r2SCAN predicts that CuAg2Zn6 in C2/c has an energy above the convex hull of 68 meV per atom, a cohesive energy of 2.05 eV per atom, a density of states at the Fermi level of 0.21 per eV per atom, a bare Sommerfeld coefficient of 4.32 mJ/(mol K²) and a crystal density of 8.31 g cm⁻³.

r2SCAN gives AuSn alloyed with Fe at 3 of 10 Au positions and Al at 3 of 10 Sn positions (remark: it fails the test of stability) a volumetric change from elements to compound of 1.41 %, a Δ_fH of -0.1243 eV/atom and a formation energy relative to competing phases of 0.1001 eV/atom.

r2SCAN predicts that Rb2PdC2 in P-3m1 has a heat capacity C_v at 50 K of 51.5 J/(mol K), a heat capacity C_v at 100 K of 75.0 J/(mol K), a heat capacity C_v at 200 K of 96.0 J/(mol K), a heat capacity C_v at 298 K of 105.5 J/(mol K), a heat capacity C_v at 600 K of 115.0 J/(mol K) and a heat capacity C_v at 1000 K of 120.0 J/(mol K).

r2SCAN gives La3Pt13B2 in P6/mmm an energy above the convex hull of 19 meV per atom, a cohesive energy of 6.30 eV per atom, a density of states at the Fermi level of 0.73 per eV per atom, a bare Sommerfeld coefficient of 30.8 mJ/(mol K²), a crystal density of 15.76 g cm⁻³ and an E_form (SOC) of -0.827 eV per atom.

r2SCAN predicts that Cu5Sn4 with 4/12 of the Sn sublattice occupied by Pb has a volumetric change from elements to compound of -5.43 %, a Δ_fH of 0.0238 eV/atom and a formation energy relative to competing phases of 0.0545 eV/atom.

r2SCAN predicts that Sr3Mn4Ge4 in I-43m has an energy above the convex hull of 80 meV per atom, a cohesive energy of 3.54 eV per atom, a density of states at the Fermi level of 0.15 per eV per atom, a bare Sommerfeld coefficient of 3.8 mJ/(mol K²) and a crystal density of 5.16 g cm⁻³.

r2SCAN gives Cu3Mn3Te8 in R-3m an energy above the convex hull of 35 meV per atom, a cohesive energy of 3.09 eV per atom, a density of states at the Fermi level of 0.57 per eV per atom, a bare Sommerfeld coefficient of 18.9 mJ/(mol K²), a crystal density of 6.47 g cm⁻³ and an E_form (SOC) of -0.271 eV per atom.

r2SCAN+rVV10, harmonic predicts that In4Te5 in P-3m1 has a first phonon band gap edge ratio from r2SCAN (upper/lower, 1 when there is no gap) of 1, a zero-point energy (r2SCAN) of 17.0 meV per atom and a S_vib(298 K, r2SCAN) of 433.8 J/(mol K).